Computed values

| crystal | space group | case | method | remark | result |
|---|---|---|---|---|---|
| Ni14ZnAl | Amm2 | - | r²SCAN + spin-orbit coupling | - | MAE/V 0.22 MJ/m³; magnetic hardness parameter √(K/(μ₀M_s²)) 0.94; theoretical limit of the magnetic energy product (BH)_max 62 kJ/m³; magnetization due to electron spin 0.56 T |
| Nb₁₄WAl | P4/mmm | - | DFT (r2SCAN) | - | volume-normalised absorption cross-section of a small spherical particle in water over 400–700 nm 13 μm²/μm³; volume-normalised absorption cross-section of a small spherical particle in water over 700–1350 nm 3.2 μm²/μm³ |
| MgPd₉Sn₂ | P4/mmm | - | DFT (r2SCAN) | - | real dielectric function ε_1(633 nm) -7.8; ε_2 at 633 nm 30 |
| CsTl₂CaCl₅ | Immm | - | r²SCAN+rVV10 | - | volume per atom 33.0 Å³ per atom |
| B₈O | P2₁/m | - | r²SCAN shifted to the HSE06 gap | - | long-wavelength limit of the optical refractive index n_∞ 2.49; ion-clamped dielectric constant 6.20; refractive index n (λ = 589 nm) 2.57; birefringence Δn at long wavelengths 0.013; 589 nm birefringence 0.015; Abbe coefficient 26 |
| Ca2Ir4GeAs3 | P-4m2 | - | DFT (r2SCAN) | - | interband ε_2 at 0.5 eV 48; interband ε_2 at 0.75 eV 38; interband ε_2 at 1 eV 42; interband ε_2 at 1.25 eV 31; interband ε_2 at 1.5 eV 23; interband ε_2 at 2 eV 15 |
| YScRh4 | F-43m | - | DFT (r2SCAN) | - | E_f -0.75 eV per atom |
| half-Heusler ScAuSn | F-43m | holes | r²SCAN + spin-orbit coupling | The undoped crystal's own electrons and holes change the coefficient by 10 μV/K or more up to 10¹⁹ per cm³ at 300 K, up to 10²⁰ at 600 K and up to 10²⁰ at 900 K, and the second set's often at heavier doping and lower temperature too. Those values, of which some even have their sign reversed, hang on the gap, and on giving electrons and holes the same relaxation time. r2SCAN usually makes a gap too narrow. HSE06 gives these bands a gap of 0.17 eV | 600 K Seebeck coefficient when doped to 1e+18 carriers per cubic centimeter -23 uV/K; 600 K Seebeck coefficient when doped to 1e+19 carriers per cubic centimeter 4 uV/K; 600 K Seebeck coefficient when doped to 1e+20 carriers per cubic centimeter 138 uV/K; 600 K Seebeck coefficient when doped to 1e+21 carriers per cubic centimeter 61 uV/K |